Computed values

Task: estimate the DFT (r2SCAN) result for monoclinic Hf2GaAl (001) (space group #14).
Answer: specific surface energy 1.73 J/m2

Q: What does DFT (r2SCAN) give for the (100) face of sillimanite (Al2SiO5) (outermost layer 2 O, subsurface AlSi)?
A: The specific surface energy is 0.77 J/m2.

Task: estimate the r2SCAN+rVV10 result for cubic AgTe3 (310) (space group #229) (remark: perhaps lowered by a distortion).
Answer: specific surface energy 0.39 J/m2

Task: estimate the DFT (r2SCAN) result for trigonal Rh2Au (01-14) (space group #164).
Answer: specific surface energy 1.76 J/m2

Task: estimate the r2SCAN+rVV10 result for monoclinic Ga2Se5 (20-1) (space group #5).
Answer: specific surface energy 0.15 J/m2

Task: estimate the DFT (r2SCAN) result for the (001) surface of LaVO4 (space group I41/a) (11.9 Å film).
Answer: specific surface energy 0.73 J/m2

Task: estimate the DFT (r2SCAN) result for cubic CaMn3Ti4O12 (310) (space group #204) (remark: may be polar).
Answer: specific surface energy 1.40 J/m2

Task: estimate the DFT (r2SCAN) result for the (010) surface of MnBSi (space group P21/m) (7.1 Å film) (remark: doubtful).
Answer: specific surface energy 2.18 J/m2

Task: estimate the DFT (r2SCAN) result for the (111) surface of Sc2Pd3PtGa2 (space group Pmc21).
Answer: specific surface energy 1.50 J/m2

Task: estimate the DFT (r2SCAN) result for the (10-11) surface of BiSnSbO6 (space group P312).
Answer: specific surface energy 0.94 J/m2

Task: estimate the vdW-DF3-opt1 result for tetragonal La2NiAl4Ge2 (101) (space group #139) (t_film = 16.6 Å) (remark: doubtful: it includes the strain energy of another functional's geometry).
Answer: specific surface energy 1.28 J/m2

Q: What does DFT (r2SCAN) give for scheelite-type silver pertechnetate (112) (space group #88) (outermost layer O, subsurface O, O and O)?
A: The specific surface energy is 0.25 J/m2.

Task: estimate the r2SCAN+rVV10 result for rhombohedral Li3ZnF6 (0001) (space group #146).
Answer: specific surface energy 0.47 J/m2

Task: estimate the DFT (r2SCAN) result for hexagonal LiHg3 (10-10) (space group #194) (outermost layer 2 Hg, subsurface LiHg).
Answer: specific surface energy 0.41 J/m2

Q: What does hybrid DFT (HSE06) give for tetragonal Sr3BeN2O (110) (space group #123) (t_film = 7.9 Å)?
A: The specific surface energy is 0.57 J/m2.

Task: estimate the BLYP result for tetragonal ZrRhCuSi2 (100) (space group #119) (t_film = 7.5 Å) (remark: doubtful: it includes the strain energy of another functional's geometry).
Answer: specific surface energy 1.43 J/m2